Calculations on ordered PbSe0.5S0.5 (P4/mmm, tetragonal) with PET-OMAD-S (machine-learned potential) yield a volume of the conventional unit cell (4 atoms) of 108.4 Å³ and a volume per atom of 27.11 Å³.

With r2SCAN, we obtain for BaFe7Sc15InS32 (Cm, monoclinic) a volume of the conventional unit cell (Z = 2) of 2388 Å³.

Calculations on Ba2P (Pnma, orthorhombic) with r2SCAN yield a volume of the conventional unit cell of 423.7 Å³ and a number of atoms in the cell of 12.

Calculations on Li2AgF3 (P6_3/mcm, hexagonal) with PBE yield a volume of the conventional unit cell (Z = 2) of 134.9 Å³.

Calculations on In2Ga2AlP5 (R3m, rhombohedral) with PBEsol yield a volume of the conventional unit cell (hexagonal axes, 30 atoms) of 666.9 Å³ and a volume per atom of 22.23 Å³.

With r2SCAN, we obtain for Ho6Cu16Al7 (Fm-3m, cubic) a volume of the conventional unit cell (Z = 4) of 1817 Å³.

Calculations on SrMo2Si2C (P4/mmm) with r2SCAN yield a volume of the conventional unit cell of 99.30 Å³ and a number of formula units Z of 1.

With r2SCAN, we obtain for Cs2ZnSi (Cmcm, orthorhombic) a volume of the conventional unit cell of 609.6 Å³ and a number of formula units Z of 4.

Calculations on BaRhIrSn2 (I-4m2, tetragonal) with r2SCAN yield a volume of the conventional unit cell (10 atoms) of 242.0 Å³ and a volume per atom of 24.20 Å³.

With r2SCAN, we obtain for Hf4Ga2GeC (P-3m1, trigonal) a volume of the conventional unit cell (8 atoms) of 141.4 Å³.

With r2SCAN, we obtain for ZrCu2Si (P63/mmc) a volume of the conventional unit cell of 116.7 Å³ and a number of formula units Z of 2.

With r²SCAN+U, we obtain for CsCoO2 (F-43m, cubic) a volume of the conventional unit cell of 607.4 Å³ and a number of formula units Z of 8.

Calculations on NbWSe4 (Pm, monoclinic) with rVV10 yield a volume of the conventional unit cell (6 atoms) of 131.7 Å³.

Calculations on Ni2Co5Cu (Cmmm, orthorhombic) with PET-OMat-S (machine-learned potential) yield a volume of the conventional unit cell of 175.2 Å³, a number of formula units Z of 2 and a volume per atom of 10.95 Å³.

Calculations on K5CaCu5O6 (C2/m, monoclinic) with r²SCAN+U yield a volume of the conventional unit cell of 1231 Å³ and a number of atoms in the cell of 68.

With BEEF-vdW, we obtain for B20 NiSi (P213) a volume of the conventional unit cell (Z = 4) of 92.42 Å³ and a volume per atom of 11.55 Å³.

Calculations on Cd2AsCl (R3m) with PET-OMat-S (machine-learned potential) yield a volume of the conventional unit cell (hexagonal axes) of 375.4 Å³ and a number of formula units Z of 3.

With PET-OMat-S (machine-learned potential), we obtain for Mn2PtNi5 (P4/mmm, tetragonal) a volume of the conventional unit cell of 95.46 Å³ and a number of formula units Z of 1.

Calculations on Ag4CuAuIn2 (Pmm2, orthorhombic) with PBE yield a volume of the conventional unit cell (8 atoms) of 146.2 Å³.

Calculations on zirconia (Pnma, orthorhombic) with PBEsol yield a volume of the conventional unit cell (Z = 4) of 141.5 Å³ and a volume per atom of 11.79 Å³.

Calculations on Hf5Sn3 (P6_3/mcm, hexagonal) with r2SCAN yield a volume of the conventional unit cell of 349.1 Å³, a number of formula units Z of 2 and a volume per atom of 21.82 Å³.

Calculations on La2AgCuSi2 (P-6m2, hexagonal) with HSEsol+SOC yield a volume of the conventional unit cell of 132.0 Å³ and a number of formula units Z of 1.

Calculations on CsTc3Te3 (P6_3/m, hexagonal) with r²SCAN+rVV10 yield a volume of the conventional unit cell of 397.0 Å³, a number of atoms in the cell of 14 and a volume per atom of 28.36 Å³.

Calculations on Pb2SnS3 (P-3m1) with PBE yield a volume of the conventional unit cell (Z = 1) of 157.7 Å³.

With HSE06, we obtain for Mg2AlNbO6 (Fm-3m, cubic) a volume of the conventional unit cell (Z = 4) of 428.3 Å³.

Calculations on Y2Mg2Ru (I4/mmm, tetragonal) with r²SCAN+rVV10 yield a volume of the conventional unit cell of 236.2 Å³ and a number of formula units Z of 2.

With HISS, we obtain for HgCd4Se2Te3 (R3m, rhombohedral) a volume of the conventional unit cell (hexagonal axes) of 965.0 Å³ and a number of formula units Z of 3.

Calculations on BiS2 (C2/m) with HSE06+D3 yield a volume of the conventional unit cell of 578.8 Å³, a number of formula units Z of 8 and a volume per atom of 24.12 Å³.

Calculations on CdSr3CaO5 (Cm, monoclinic) with r2SCAN yield a volume of the conventional unit cell of 314.4 Å³, a number of atoms in the cell of 20 and a volume per atom of 15.72 Å³.

With PBE+D2, we obtain for rhombohedral antimony selenide a volume of the conventional unit cell (hexagonal axes) of 402.9 Å³ and a number of atoms in the cell of 15.

With PBE, we obtain for In2Ga3Al3N8 (Pm) a volume of the conventional unit cell of 197.6 Å³ and a number of atoms in the cell of 16.

Calculations on NbCo2Ge (Fm-3m) with MACE-MPA-0 (machine-learned potential) yield a volume of the conventional unit cell of 207.2 Å³ and a number of formula units Z of 4.